Formula; Symmetry; Method; Cell volume [Å³]; Number of formula units Z
Mo2S3Te; P3m1, No. 156; rev-vdW-DF2; 116.9; 1